Computed values

Within r²SCAN, Cr3V2O8 (P1) is found to have a net moment of 0.00 μB per formula unit.

Within GGA-PBE, Mn2Si5 (P4/mmm) (remark: another spin order may be lower) is found to have a net moment of 0.93 μB per formula unit.

Within r²SCAN, NaTaVCo2Sb3 (P3m1) is found to have a net moment of 0.00 μB per formula unit.

Within HSE, La4Ti3O12 (R-3) is found to have a net moment of 0.00 μB per formula unit.

cadmium chromium fluoride (CdCrF$_5$) (C2/c, #15) was studied in r2SCAN+U, where its net moment equals 0.00 μB per formula unit.

Within r2SCAN+U, bismuth nickel iron oxide (Bi$_2$NiFeO$_6$) (P4mm, #99) is found to have a net moment of 0.00 μB per formula unit.

silver magnesium fluoride (AgMg$_2$F$_5$) (Cmcm, #63) was studied in r²SCAN, where its net moment equals 0.00 μB per formula unit.

Within TPSS, strontium aluminum iron oxide (Sr$_2$AlFeO$_6$) (Fm$\bar{3}$m, #225) (remark: not the ground state) is found to have a net moment of 3.00 μB per formula unit.